With HSE06 + spin-orbit coupling, we obtain for CaAuBi in F-43m a σ/τ (undoped, 300 K) of 57 ×10¹⁸ per Ω m s, a σ/τ (undoped, 600 K) of 58 ×10¹⁸ per Ω m s and a σ/τ (undoped, 900 K) of 61 ×10¹⁸ per Ω m s.
Calculations on TaGa3 in No. 139 with r2SCAN + spin-orbit coupling (remark: The undoped crystal's own electrons and holes change the coefficient by 10 μV/K or more up to 10²¹ per cm³ at 300 K, up to 10²¹ at 600 K and up to 10²¹ at 900 K, and the second set's often at heavier doping and lower temperature too. Those values, of which some even have their sign reversed, hang on the overlap, and on giving electrons and holes the same relaxation time. HSE06 gives these bands no gap) yield a σaa/τ at zero doping and T = 300 K of 89 ×10¹⁸ per Ω m s, a σaa/τ at zero doping and T = 600 K of 100 ×10¹⁸ per Ω m s, a σaa/τ at zero doping and T = 900 K of 110 ×10¹⁸ per Ω m s, an intrinsic electrical conductivity in the c direction divided by the relaxation time at 300 K of 66 ×10¹⁸ per Ω m s, an intrinsic electrical conductivity in the c direction divided by the relaxation time at 600 K of 73 ×10¹⁸ per Ω m s and an intrinsic electrical conductivity in the c direction divided by the relaxation time at 900 K of 85 ×10¹⁸ per Ω m s.
Calculations on Ag2HgSiTeS3 in No. 8 with r2SCAN + spin-orbit coupling (remark: The undoped crystal's own electrons and holes change the coefficient by 10 μV/K or more up to 10¹⁸ per cm³ at 600 K and up to 10¹⁹ at 900 K, and the second set's often at heavier doping and lower temperature too. Those values, of which some even have their sign reversed, hang on the gap, and on giving electrons and holes the same relaxation time. r2SCAN usually makes a gap too narrow. HSE06 gives these bands a gap of 1.09 eV) yield an undoped electrical conductivity over relaxation time along the best-conducting direction at 300 K of 4.4e-05 ×10¹⁸ per Ω m s, an undoped electrical conductivity over relaxation time along the best-conducting direction at 600 K of 0.028 ×10¹⁸ per Ω m s, an undoped electrical conductivity over relaxation time along the best-conducting direction at 900 K of 0.31 ×10¹⁸ per Ω m s, an undoped σ/τ along the second-best conducting axis at 300 K of 3.5e-05 ×10¹⁸ per Ω m s, an undoped σ/τ along the second-best conducting axis at 600 K of 0.022 ×10¹⁸ per Ω m s and an undoped σ/τ along the second-best conducting axis at 900 K of 0.24 ×10¹⁸ per Ω m s.
With r2SCAN + spin-orbit coupling, we obtain for Ag3VSe2S2 in Cmm2 (remark: The undoped crystal's own electrons and holes change the coefficient by 10 μV/K or more up to 10¹⁸ per cm³ at 600 K and up to 10¹⁹ at 900 K, and the second set's often at heavier doping and lower temperature too. Those values hang on the gap, and on giving electrons and holes the same relaxation time. r2SCAN usually makes a gap too narrow. HSE06 gives these bands a gap of 1.57 eV) a σ/τ (undoped, 600 K) of 0.0096 ×10¹⁸ per Ω m s and a σ/τ (undoped, 900 K) of 0.22 ×10¹⁸ per Ω m s.
Calculations on AgGaTeSe in No. 24 with r2SCAN + spin-orbit coupling (remark: The undoped crystal's own electrons and holes change the coefficient by 10 μV/K or more up to 10¹⁸ per cm³ at 900 K, and the second set's often at heavier doping and lower temperature too. Those values hang on the gap, and on giving electrons and holes the same relaxation time. r2SCAN usually makes a gap too narrow. HSE06 gives these bands a gap of 1.18 eV) yield a σ/τ (undoped, 600 K) of 0.0030 ×10¹⁸ per Ω m s and a σ/τ (undoped, 900 K) of 0.059 ×10¹⁸ per Ω m s.
With r2SCAN + spin-orbit coupling, we obtain for Ge3TeSe2 in No. 156 (remark: The undoped crystal's own electrons and holes change the coefficient by 10 μV/K or more up to 10¹⁸ per cm³ at 600 K and up to 10¹⁹ at 900 K, and the second set's often at heavier doping and lower temperature too. Those values, of which some even have their sign reversed, hang on the gap, and on giving electrons and holes the same relaxation time. r2SCAN usually makes a gap too narrow. HSE06 gives these bands a gap of 0.55 eV) a σaa/τ at zero doping and T = 300 K of 0.00081 ×10¹⁸ per Ω m s, a σaa/τ at zero doping and T = 600 K of 0.14 ×10¹⁸ per Ω m s, a σaa/τ at zero doping and T = 900 K of 1.1 ×10¹⁸ per Ω m s, an intrinsic electrical conductivity in the c direction divided by the relaxation time at 600 K of 0.17 ×10¹⁸ per Ω m s and an intrinsic electrical conductivity in the c direction divided by the relaxation time at 900 K of 1.2 ×10¹⁸ per Ω m s.
Calculations on Cd2ZnSe3 in No. 44 with HSE06 + spin-orbit coupling yield a σ/τ (undoped, 900 K) of 0.00021 ×10¹⁸ per Ω m s.
With HSE06 + spin-orbit coupling, we obtain for BaAlGeF in P4/nmm a σaa/τ at zero doping and T = 300 K of 57 ×10¹⁸ per Ω m s, a σaa/τ at zero doping and T = 600 K of 66 ×10¹⁸ per Ω m s and a σaa/τ at zero doping and T = 900 K of 72 ×10¹⁸ per Ω m s.
Calculations on Ca2CdAs2 in No. 36 with HSE06 + spin-orbit coupling yield a σaa/τ at zero doping and T = 900 K of 0.00034 ×10¹⁸ per Ω m s, an intrinsic σ/τ along b at 900 K of 0.00020 ×10¹⁸ per Ω m s and an intrinsic electrical conductivity in the c direction divided by the relaxation time at 900 K of 0.00020 ×10¹⁸ per Ω m s.
Calculations on SnTeSe4 in No. 10 with HSE06 + spin-orbit coupling yield a σ/τ (undoped, 300 K) of 0.030 ×10¹⁸ per Ω m s, a σ/τ (undoped, 600 K) of 0.73 ×10¹⁸ per Ω m s and a σ/τ (undoped, 900 K) of 2.6 ×10¹⁸ per Ω m s.
With r2SCAN + spin-orbit coupling, we obtain for MoCoB in No. 62 (remark: The undoped crystal's own electrons and holes change the coefficient by 10 μV/K or more up to 10²¹ per cm³ at 300 K, up to 10²¹ at 600 K and up to 10²¹ at 900 K, and the second set's often at heavier doping and lower temperature too. Those values hang on the overlap, and on giving electrons and holes the same relaxation time. r2SCAN can close a real gap. HSE06 gives these bands no gap) a σ/τ (undoped, 300 K) of 73 ×10¹⁸ per Ω m s, a σ/τ (undoped, 600 K) of 83 ×10¹⁸ per Ω m s and a σ/τ (undoped, 900 K) of 94 ×10¹⁸ per Ω m s.
With r2SCAN + spin-orbit coupling, we obtain for AgBiCr2O8 in I-4 (remark: The undoped crystal's own electrons and holes change the coefficient by 10 μV/K or more up to 10¹⁹ per cm³ at 900 K, and the second set's often at heavier doping and lower temperature too. Those values hang on the gap, and on giving electrons and holes the same relaxation time. r2SCAN usually makes a gap too narrow. HSE06 gives these bands a gap of 2.28 eV; The holes are so heavy that they may hop rather than move in bands, which the calculation assumes) a σaa/τ at zero doping and T = 900 K of 0.0060 ×10¹⁸ per Ω m s and an intrinsic electrical conductivity in the c direction divided by the relaxation time at 900 K of 0.0012 ×10¹⁸ per Ω m s.